{"compound": "Mo3N2 (molybdenum nitride)", "space_group": "No. 166", "system": "spin-orbit: if heavy", "method": "r²SCAN", "r2SCAN electron-phonon resistivity at room temperature in the lowest-resistivity direction, including any SOC correction [μΩ·cm]": 30.05, "resistivity anisotropy ρ_max/ρ_min (r2SCAN, with any spin-orbit correction)": 1.45, "ρ_ph(77 K) from Ziman's formula (r2SCAN, with any SOC correction) [μΩ·cm]": 4.98, "r2SCAN phonon-limited temperature coefficient of resistivity α at room temperature with any correction for spin-orbit coupling [% per K]": 0.385, "Drude relaxation time at room temperature (r2SCAN, with any spin-orbit correction) [fs]": 4.4, "plasma frequency (r2SCAN, with any SOC correction) [eV]": 5.75}
{"compound": "Nb3Al2C (niobium aluminum carbide)", "space_group": "No. 213", "method": "r²SCAN", "r2SCAN electron-phonon resistivity at room temperature in the lowest-resistivity direction, including any SOC correction [μΩ·cm]": 71.83}
{"compound": "Sc2GaAl5 intermetallic", "space_group": "No. 107", "method": "r²SCAN", "r2SCAN electron-phonon resistivity at room temperature in the lowest-resistivity direction, including any SOC correction [μΩ·cm]": 12.88}